{"formula": "orthorhombic Cs2BeBr4", "sg": "Pnma, orthorhombic", "xc": "r²SCAN with spin–orbit coupling", "valence spin splitting [meV]": 0.00, "valence spin splitting coefficient α [eV Å]": 0.00, "conduction spin splitting [meV]": 0.00, "conduction spin splitting coefficient α [eV Å]": 0.00}
{"formula": "tetragonal NaTlF2", "sg": "P4/nmm, tetragonal", "xc": "r²SCAN with spin–orbit coupling", "valence spin splitting [meV]": 0.00, "valence spin splitting coefficient α [eV Å]": 0.00, "conduction spin splitting [meV]": 0.00, "conduction spin splitting coefficient α [eV Å]": 0.00}
{"formula": "monoclinic cesium tetrabromocadmate (Cs2CdBr4)", "sg": "P2_1/c, monoclinic", "xc": "r²SCAN with spin–orbit coupling", "valence spin splitting [meV]": 0.00, "valence spin splitting coefficient α [eV Å]": 0.00, "conduction spin splitting [meV]": 0.00, "conduction spin splitting coefficient α [eV Å]": 0.00}
{"formula": "monoclinic C4H4N2OS", "sg": "P2_1/c, monoclinic", "xc": "r²SCAN with spin–orbit coupling", "valence spin splitting [meV]": 0.00, "valence spin splitting coefficient α [eV Å]": 0.00, "conduction spin splitting [meV]": 0.00, "conduction spin splitting coefficient α [eV Å]": 0.00}
{"formula": "tetragonal sodium tantalate", "xc": "r²SCAN with spin–orbit coupling", "valence spin splitting [meV]": 0.00, "valence spin splitting coefficient α [eV Å]": 0.00, "conduction split off energy [eV]": 0.43, "conduction spin splitting [meV]": 0.00, "conduction spin splitting coefficient α [eV Å]": 0.00}
{"formula": "orthorhombic YAgSnS4", "sg": "Imma, orthorhombic", "xc": "r²SCAN with spin–orbit coupling", "valence spin splitting [meV]": 0.00, "valence spin splitting coefficient α [eV Å]": 0.00, "conduction spin splitting [meV]": 0.00, "conduction spin splitting coefficient α [eV Å]": 0.00}
{"formula": "K2Na2P4O12·2H2O", "sg": "P-1", "xc": "r²SCAN with spin–orbit coupling", "valence spin splitting [meV]": 0.00, "valence spin splitting coefficient α [eV Å]": 0.00, "conduction spin splitting [meV]": 0.00, "conduction spin splitting coefficient α [eV Å]": 0.00}
{"formula": "CdCON2H4Cl2", "sg": "P-1", "xc": "r²SCAN with spin–orbit coupling", "valence spin splitting [meV]": 0.00, "valence spin splitting coefficient α [eV Å]": 0.00, "conduction spin splitting [meV]": 0.00, "conduction spin splitting coefficient α [eV Å]": 0.00}